DFT results

Ru4NiPdAl4 in Amm2, #38 / HSE06 hybrid DFT / unit cell volume (Z = 2): 263.2 Å³
Co in Fm-3m / DFT (PBE) / unit cell volume: 44.04 Å³ / number of atoms in the cell: 4
Na6CS in P-6m2, #187 / MACE-MPA-0 (machine-learned potential) / unit cell volume: 176.0 Å³ / number of formula units Z: 1
HfZr3S8 in P1, #1 / DFT (PBEsol) / unit cell volume: 232.4 Å³ / number of formula units Z: 1